{"compound": "VPd6Cu5", "space_group": "Cmmm", "method": "r2SCAN", "logarithmic volume derivative of the magnetic moment": 2.58, "bulk modulus B [GPa]": 171}
{"compound": "orthorhombic CH4N2Se", "space_group": "P21212", "system": "at 1 GPa", "method": "N12", "remark": "doubtful", "direction-averaged hole mass m_h (harmonic mean) [m_0]": 1.212}
{"compound": "triclinic AuTa2F12", "space_group": "P-1", "method": "r2SCAN+rVV10", "max. phonon frequency [1/cm]": 738, "highest LO phonon frequency at Γ [1/cm]": 737, "average phonon frequency [1/cm]": 284, "Debye temperature from the mean phonon frequency [K]": 544, "max. phononic bandgap width [1/cm]": 35, "zero-point energy [meV atom⁻¹]": 52.7}
{"compound": "monoclinic Sr3Al2As4", "space_group": "C2/c", "system": "at 1.5 GPa", "method": "r2SCAN", "cell volume per atom [Å³ per atom]": 26.2}
{"compound": "Ge/Si(110) heterostructure with an interfacial Ge or Si atom replaced by Se", "system": "1.59×10¹⁴ per cm²", "method": "HSE06", "energy on the substitutional site in the interior of Si relative to the main interface site [eV]": 0.16, "energy with respect to the main interfacial site when replacing Ge in the first atomic layer of germanium [eV]": 0.06, "energy at the substitutional site in the second Ge atomic layer relative to the main interface site [eV]": 0.00, "energy on the substitutional site in the interior of Ge relative to the main interface site [eV]": -0.04}
{"compound": "RuCo2Ag", "space_group": "P3m1", "method": "PBEsol+DMFT", "largest long-lived d-shell local moment in the paramagnetic state [Bohr magnetons]": 1.088, "max. instantaneous d moment [Bohr magnetons]": 1.720, "quasiparticle mass renormalization": 2.415}
{"compound": "monoclinic SnSbP", "space_group": "C2/m", "method": "r2SCAN+rVV10", "distance between the nearest antimony and phosphorus atoms [Å]": 2.56, "distance between the nearest tin and phosphorus atoms [Å]": 2.60}
{"compound": "L21-Ni2TiAl", "system": "(111) face, Ni termination above Al and, on the other side, Ti termination above Ni", "method": "r2SCAN", "mean surface excess energy per unit area [J m-2]": 2.32, "isotropic part of the mean tensile surface stress [N/m]": 2.3}
{"compound": "trigonal Mg2In2Se5", "space_group": "P-3m1", "method": "r2SCAN+rVV10", "exfoliation energy [meV Å⁻²]": 15.9, "ionisation energy of a free-standing layer [eV]": 5.514, "2D magnetization M_2D of a freestanding layer [μB per nm²]": 0, "computed monolayer E_g,dir − E_g [eV]": 0.00, "computed band gap increase from bulk to freestanding monolayer [eV]": 0.33}
{"compound": "Cu7Ag", "space_group": "C2/m", "method": "r2SCAN", "E_form [eV/atom]": 0.06}
{"compound": "hexagonal SmIrIn", "space_group": "P-62m", "method": "r2SCAN", "remark": "metallic, and in good metals electrons carry most of the heat", "K/G": 3.07, "longitudinal speed of sound [km/s]": 3.78, "shear-wave speed c_s [km/s]": 1.80, "average speed of sound [km/s]": 2.03, "T_D [K]": 216, "minimum lattice thermal conductivity κ_min [W/m·K]": 0.52}
{"compound": "triclinic Zr13Re2Te12", "space_group": "P1", "system": "close pair", "method": "TM", "remark": "doubtful: it includes the strain energy of another functional's geometry", "pair association energy (negative favors association) [eV]": 1.050}